Simulation summary

formula & space group & theory & result \\
\hline
ZrNi2 & Fd-3m & r²SCAN & shear modulus 81.4 GPa; Young's modulus 212 GPa; Poisson ratio 0.30; density 8.39 g/cm³; hydrostatic bulk modulus 181 GPa; universal anisotropy index 0.02 \\
orthorhombic Sc$_{2}$B$_{2}$O & Amm2, no. 38 & r²SCAN & shear modulus 83 GPa; Young's modulus 208 GPa \\